First-principles data

Al₁₂Pd₇Y₂ (P-6) / r2SCAN / position of the reflectivity dip: 410 nm / dip reflectivity R_dip: 47 %
TlMgMnTe3 (P21/m) / r²SCAN+rVV10 / closest Mn–Te contact distance: 2.75 Å / closest Mg–Te contact distance: 2.77 Å / closest Tl–Te contact distance: 3.36 Å
In₆Pd₅ (Immm) / r2SCAN / mean Bader charge on palladium atoms: -0.66 e / mean Bader charge on indium atoms: 0.55 e
Ga2ZrF6 (C2/m) / r²SCAN+rVV10 / computed minimum direct band gap: 2.57 eV
monoclinic MoY₂O₆, Cr substitutional on Y / the study of a defect in HSE06 (with r²SCAN's lattice and size correction) / EC − ED (HSE06): 1.95 eV / HSE06 trap depth of the deepest defect level, relative to the nearest band edge: 1.71 eV
monoclinic hafnium oxide (P2₁/c), complex formed by a Nb substitutional on Hf and an O-site vacancy / HSE06 (remark: shallow levels aren't counted) / maximum stable defect charge q: 3 e / most negative stable charge state: -3 e
Pd₃FeBi₂O₈ (P-1) / r²SCAN+U / centroid of the Bi-projected phonon DOS: 95 cm^-1 / centroid of the Fe-projected phonon DOS: 234 cm^-1 / centroid of the Pd-projected phonon DOS: 210 cm^-1 / centroid of the O-projected phonon DOS: 431 cm^-1
InAuTe₂ (I-42m) / r²SCAN+rVV10 / density: 7.06 g/cm3 / E_hull (compound itself excluded from the hull): 8 meV/atom / cohesive energy Ec: 3.14 eV atom⁻¹
HgCdC₄N₄Se₃S (P1) / PBEsol / compression modulus: 5 GPa
GaMoCo₂ (P4/mmm) / r2SCAN / reflectivity at 450 nm: 57 % / reflectivity at 550 nm: 51 % / reflectivity at 633 nm: 51 % / reflectivity at 650 nm: 52 %
Sc6CrSb2 (P-62m) / r2SCAN / imaginary part of the interband dielectric function at 0.5 eV: 23 / imaginary part of the interband dielectric function at 0.75 eV: 25 / imaginary part of the interband dielectric function at 1 eV: 25 / imaginary part of the interband dielectric function at 1.25 eV: 29 / imaginary part of the interband dielectric function at 1.5 eV: 21 / imaginary part of the interband dielectric function at 2 eV: 14
calcium ferrite-type CaAl₂O₄ (Pnma), Ca-site vacancy / the study of a defect (r²SCAN, against HSE06's band edges, with one trapped carrier's self-interaction removed) / E_f(defect) at EF = (EV + EC)/2 for the most favorable chemical potentials: -1.46 eV
trimanganese carbide (Mn₃C) (Pnma) / r2SCAN / electric field gradient Vzz at C: -0.98 ×10²¹ V/m² / asymmetry parameter η of the C EFG tensor: 0.95
Cu₄SrP₃ (P4/mmm) / r²SCAN+rVV10 / mean atomic volume: 15.1 Å3/atom
Lu₅CN₄ (I4/mmm), start: r²SCAN / G0W0 from r²SCAN / inelastic lifetime τ of 2 eV electrons in the G0W0 approximation: 9.0 fs / G0W0 electron inelastic mean free path at 2 eV: 7.9 nm / inelastic lifetime τ of 2 eV holes in the G0W0 approximation: 3.9 fs / hot-hole inelastic mean free path λh at 2 eV from one-shot GW: 1.0 nm / G0W0 electron inelastic mean free path at 5 eV: 3.1 nm
NpPb₂K₃S₆ (C2/m) / r²SCAN+rVV10 / splitting between the top valence band and the next same-spin band: 0.14 eV
CaGeTe₂ (P4/mmm) / vdW-DF-cx / lowest zone-centre optic mode frequency (negative when imaginary): -109.8 cm^-1
AgLiKCl₃ (P2₁/m) / r²SCAN + SOC / spin-splitting energy ΔE (VB): 0.00 meV / spin-splitting parameter α of the valence band: 0.00 eV Å / energy separation of the spin-split conduction bands: 0.00 meV / spin-splitting coefficient α for conduction electrons: 0.00 eV Å
Sm(HCO2)3 (R3m) / r2SCAN / electric field gradient Vzz at H: 2.39 ×10²¹ V/m² / asymmetry parameter η of the H EFG tensor: 0.06 / H NQCC (absolute value): 0.165 MHz / highest H NQR frequency: 0.126 MHz / electric field gradient Vzz at C: 4.50 ×10²¹ V/m² / asymmetry parameter η of the C EFG tensor: 0.63
Rh₂Ni₅W (C2/m) / r2SCAN / maximum sphere-projected spin moment: 0.79 μB
Rb3GePSe7 (P-1) / r²SCAN+rVV10 / single-crystal elastic constant C24: -2.7 GPa / single-crystal elastic constant C25: -0.2 GPa / single-crystal elastic constant C26: -1.7 GPa / single-crystal elastic constant C34: -2.7 GPa / single-crystal elastic constant C35: -2.0 GPa / single-crystal elastic constant C36: 0.4 GPa
Ni5B3 (I4/mcm) / r2SCAN / compression modulus: 271 GPa
AlCoFe₂C (P4/mmm) / r2SCAN / unscreened plasma energy of the conduction electrons: 2.55 eV / lowest plasmon excitation energy: 16.90 eV / solar absorptivity of the opaque material: 52 % / VLT (10 nm film): 35 % / average imaginary part of the interband relative permittivity (800–2500 nm): 26
(01-12)-oriented PtMgSr₃O₆ surface (R-3c), O-terminated, with Sr beneath, from the bulk band edges / r2SCAN / surface ionisation energy: 4.72 eV
zircon-type ScAsO4 (I41/amd) / r2SCAN / G-modulus: 77 GPa / Young's modulus E: 199 GPa
RhBaCsF₆ (F-43m) / r2SCAN / mean atomic volume: 16.8 Å3/atom
TiNbCuAl3 (R3m) / LAK (remark: doubtful: it includes the strain energy of another functional's geometry) / E_f: -0.47 eV atom⁻¹
Cu₄CoNb (F-43m) / r2SCAN / density of states N(E) averaged over approximately EF ± 0.2 eV: 0.379 states/eV per atom
Au₂Pd₆BP (R-3) / r2SCAN / computed band gap with SOC: 0.00 eV
InAuAgCa (F-43m) / r2SCAN / G-modulus: 19.4 GPa / Young's modulus E: 53.1 GPa / Poisson's ratio σ: 0.37 / density: 8.97 g/cm3 / bulk modulus under hydrostatic loading: 68.2 GPa / elastic anisotropy (universal index): 0.75
Bi₂Se₃ (0001) [R-3m]/SnS (100) [Pnma] / r²SCAN+rVV10 / work of interfacial separation: 0.30 J m-2 / smallest cross-interface atomic separation: 3.30 Å
β-zinc pyrophosphate (C2/m) / r2SCAN (remark: elastically unstable) / single-crystal elastic constant C11: 219 GPa / single-crystal elastic constant C12: 73.7 GPa / single-crystal elastic constant C13: 101 GPa / single-crystal elastic constant C22: 239 GPa / single-crystal elastic constant C23: 133 GPa / single-crystal elastic constant C33: 234 GPa